With DFT-HSE06, we obtain for Mg2HfTiN4 in R-3m a net magnetization of 0.00 μB/atom.

With DFT-r2SCAN, we obtain for CuAu(CN)2 in Immm a net magnetization of 0.00 μB/atom.

Calculations on BaAgP in P63/mmc with DFT-PBEsol yield a net magnetization of 0.00 μB/atom.

Calculations on La6MgInC2 in Pmc21 with r2SCAN+rVV10 yield a net magnetization of 0.00 μB/atom.